Calculated properties

| Compound | Space group | Theory | Magnetic moment [μB per formula unit] |
|---|---|---|---|
| BiSiTe3 | R-3 | r2SCAN+rVV10 | 0.00 |